DFT results

crystal	symmetry	system	theory	result
Ag2K3	C2/c	-	G0W0 from r²SCAN	τe at 2 eV (G₀W₀) 2.3 fs; hot-electron inelastic mean free path at 2 eV calculated with G0W0 0.9 nm; hot-electron inelastic mean free path at 5 eV calculated with G0W0 0.296 nm; G0W0 hole lifetime at 2 eV 2.3 fs; G0W0 hole inelastic mean free path at 2 eV 0.9 nm
AgIn3	P4/mmm	-	r2SCAN	volume 23.2 Å³ per atom
Fe2MnNi7Pd2	Pmm2	(001)-plane biaxial strain: -1.5%	rMS-RPBEl	D(E) averaged from about 0.4 eV below to about 0.4 eV above EF 0.617 states/eV per atom; spin polarization P close to the Fermi level -46.84 %; maximum site-projected spin moment 3.604 Bohr magnetons
CoSn3	P21/m	-	r2SCAN	Fermi-level density of states 0.36 per eV per atom
ZrGeTe4 (010) (Cmc21)/Cu3VSe4 (110) (P-43m) interface	-	-	r²SCAN+rVV10	W_sep 0.415 J m-2; minimum atom–atom distance between film and substrate 2.56 Å; interfacial dipole 0.0897 eV
BaSr2CoO5	I4/mcm	-	r²SCAN+U	number of electrons in occupied 5p states per Ba atom 5.9; mean energy of the filled barium 5p states measured from the valence band edge -11.34 eV; number of electrons in occupied 3d states per Co atom 6.7; mean energy of the filled cobalt 3d states measured from the valence band edge -5.84 eV; number of electrons in occupied 2p states per O atom 5.2; mean energy of the filled oxygen 2p states measured from the valence band edge -2.43 eV
InScSe3Zn	Cmcm	ε_biax = +2% in the (010) plane, all other strains zero	HSE06	theoretical lowest direct bandgap 2.065 eV; energy difference ΔE with respect to the unstrained lattice 5.739 meV/atom; ⟨σ∥⟩ (tension positive) 1.745 GPa
Cu2CdSiTe2Se2	Fmm2	-	r²SCAN+rVV10 and r²SCAN	stiffness coefficient c44 32.6 GPa; stiffness coefficient c55 32.7 GPa; stiffness coefficient c66 15.3 GPa